r2SCAN gives MnAu7 (space group I4/mmm) a volume-specific absorption cross-section σ_abs/V of a small sphere in H₂O (400–700 nm) of 25 μm²/μm³ and a volume-specific absorption cross-section σ_abs/V of a small sphere in H₂O (700–1350 nm) of 3.1 μm²/μm³.